DFT results

1. 2H-molybdenum diselenide (P6_3/mmc), carriers: electrons: PBEsol, with HSE06's band energies acoustic-mode share of the resistance to electron transport, to the nearest 5 percent 15 %, HSE06 electron DOS effective mass 2.53 m0